First-principles data

formula, symmetry, system, functional, remark, result
luzonite-type In3GaAs4, P-43m, self-trapped hole, r²SCAN+rVV10, no self-trapped carrier was found, EST 0.00 eV
FrZnVF6, Imma, -, r²SCAN+U, -, average QTAIM atomic volume of Fr 41.1 Å³; average QTAIM atomic volume of Zn 8.5 Å³; average QTAIM atomic volume of V 7.7 Å³; average QTAIM atomic volume of F 14.4 Å³
Li₃P (0001) with a Ni₃P (110) overlayer, -, -, r²SCAN+rVV10, this method failed a lab check: work of separation, work of separation per unit area 1.18 J m⁻²
cadmium manganese telluride (Cd₂MnTe₃), Imm2, -, r²SCAN+rVV10, -, "largest site-resolved magnetic moment 4.36 μB; μ_0M_s 0.00 T; lowest energy among non-FM spin configurations, referenced to FM -28 meV per magnetic atom"
Fr₂TlZrOF₅, I4mm, -, DFT (r2SCAN), -, effective mass of electrons 0.83 m0
K₂ThTe₃O₁₂, Pnma, -, hybrid DFT (HSE06), -, calculated band-gap energy 3.67 eV
Hf2Co3Si4, Pbcn, -, DFT (r2SCAN), -, average formation energy E_f for a vacancy set 1.80 eV
molybdenum iridium platinum boride (Mo₂Ir₂PtB₅), Imm2, -, DFT (r2SCAN), -, formation energy per atom -0.38 eV/atom